At the r²SCAN with HSE06 band edges level, Al on Mg's site in MgCN2 in P63/mmc (in the growth that favours it most) (remark: further charges may be stable) shows a formation energy with Fermi level in mid gap of 2.13 eV.

According to r²SCAN with HSE06 band edges, Ni on Zn's site in Zn3SeS2 in Cc (site 4a at 0.02 0.41 0.01, in the growth that favours it most) has a formation energy with Fermi level in mid gap of 0.41 eV.

According to r²SCAN+rVV10 with HSE06 band edges, the Ag vacancy in CdAg2GeTeSe3 in Cm (optimal growth conditions for forming the defect) has a formation energy with Fermi level in mid gap of 0.14 eV.

According to r²SCAN with HSE06 band edges, the Ca vacancy in carlfriesite (CaTe3O8) (optimal growth conditions for forming the defect) (remark: further charges may be stable) has a formation energy with Fermi level in mid gap of 2.06 eV.

According to r²SCAN with HSE06 band edges, interstitial H in disilver dimolybdate in P-1 (equilibrated with the crystal's decomposition phases) (remark: further charges may be stable) has a formation energy with Fermi level in mid gap of 0.44 eV.

According to r²SCAN+rVV10 with HSE06 band edges, a substitutional Br impurity at the Se site in orthorhombic dibismuth triselenide in Pnma (Wyckoff 4c, x = 0.22, y = 0.25, z = 0.3, in the chemical potential limit that most favors the defect) (remark: further charges may be stable) has a formation energy with Fermi level in mid gap of -0.18 eV.

According to r²SCAN+rVV10 with HSE06 band edges, a substitutional F impurity at the O site in dilead trioxide in R-3 (equilibrated with the crystal's decomposition phases) (remark: further charges may be stable) has a formation energy with Fermi level in mid gap of 0.67 eV.

According to r²SCAN with HSE06 band edges, a substitutional Pr impurity at the Cu site in nowackiite (Zn3Cu6As4S12) (Wyckoff site 9b, x = 0.05, y = 0.17, z = 0.68, growth conditions minimizing the defect formation energy) (remark: further charges may be stable) has a formation energy with Fermi level in mid gap of 2.58 eV.

According to r²SCAN with HSE06 band edges, a substitutional C impurity at the Al site in AlIrFeTi in F-43m (optimal growth conditions for forming the defect) has a formation energy with Fermi level in mid gap of 5.32 eV.

At the r²SCAN+rVV10 with HSE06 band edges level, a substitutional Se impurity at the As site in zinc metaarsenite in P21/c (Wyckoff site 4e at 0.49, 0.72, 0.91, growth conditions giving the lowest defect formation energy) (remark: further charges may be stable) shows a formation energy with Fermi level in mid gap of 1.92 eV.

According to r²SCAN with HSE06 band edges, Cu vacancy in Na2CuH3 in Cmce (in equilibrium with the phases into which the crystal would decompose) (remark: further charges may be stable) has a formation energy with Fermi level in mid gap of 0.75 eV.

At the r²SCAN with HSE06 band edges level, a F self-interstitial in PtZnF6 in R-3 (optimal growth conditions for forming the defect) (remark: further charges may be stable) shows a formation energy with Fermi level in mid gap of 2.22 eV.

At the r²SCAN with HSE06 band edges level, a substitutional Al impurity at the Mg site in LiNbO3-type magnesium titanium trioxide (optimal growth conditions for forming the defect) (remark: further charges may be stable) shows a formation energy with Fermi level in mid gap of -1.05 eV.

At the r²SCAN with HSE06 band edges level, a substitutional Cl impurity at the O site in CdCsP3O9 in Pnma (Wyckoff 4c, x = 0.36, y = 0.25, z = 0.57, in the chemical potential limit that most favors the defect) shows a formation energy with Fermi level in mid gap of 1.42 eV.

At the r²SCAN with HSE06 band edges level, a substitutional N impurity at the O site in Ga2Y4O9 in P21/c (Wyckoff site 4e at 0.32, 0.73, 0.39, growth conditions giving the lowest defect formation energy) shows a formation energy with Fermi level in mid gap of 2.32 eV.

According to r²SCAN with HSE06 band edges, the Zn vacancy in ZnMg3O4 in P4/mmm (optimal growth conditions for forming the defect) (remark: further charges may be stable) has a formation energy with Fermi level in mid gap of 0.26 eV.

At the r²SCAN+rVV10 with HSE06 band edges level, O on As's site in GeSi2As3 in C2/m (site 4i at 0.33 0 0.33, in the growth that favours it most) shows a formation energy with Fermi level in mid gap of 2.51 eV.

According to r²SCAN with HSE06 band edges, interstitial Fe in cubic scandium sesquioxide in Ia-3 (optimal growth conditions for forming the defect) (remark: further charges may be stable) has a formation energy with Fermi level in mid gap of 2.87 eV.

According to r²SCAN with HSE06 band edges, a substitutional Al impurity at the Si site in β-triboron silicide (Wyckoff site 8h, x = 0, y = 0.15, z = 0.0, growth conditions giving the lowest defect formation energy) (remark: further charges may be stable) has a formation energy with Fermi level in mid gap of 1.23 eV.

At the r²SCAN with HSE06 band edges level, a substitutional As impurity at the Se site in palladium monoselenide in P42/mbc (Wyckoff position 16i (0.11, 0.82, 0.22), at the chemical potential limit that most favours the defect) shows a formation energy with Fermi level in mid gap of 0.81 eV.

According to r²SCAN+rVV10 with HSE06 band edges, a Se antisite on the Mo site in 3R-molybdenum(IV) selenide in R3m (optimal growth conditions for forming the defect) has a formation energy with Fermi level in mid gap of 2.79 eV.

According to r²SCAN with HSE06 band edges, N on Se's site in Cu2HgGeSe2S2 in C2 (in the growth that favours it most) has a formation energy with Fermi level in mid gap of 2.90 eV.

According to r²SCAN+rVV10 with HSE06 band edges, a substitutional N impurity at the P site in AgP15 in P-1 (Wyckoff position 2i (0.37, 0.55, 0.63), at the chemical potential limit that most favours the defect) has a formation energy with Fermi level in mid gap of 1.18 eV.

According to r²SCAN with HSE06 band edges, a substitutional Pr impurity at the Mg site in NbMg2N3 in C2/c (optimal growth conditions for forming the defect) (remark: further charges may be stable) has a formation energy with Fermi level in mid gap of 1.30 eV.